Computed values

crystal  symmetry  functional  V$_0$ (RPA) [Å3/atom]
As1 Hg1 Li1 O4  I$\bar{4}$, #82  the RPA on the volume (on r2SCAN's orbitals)  14.58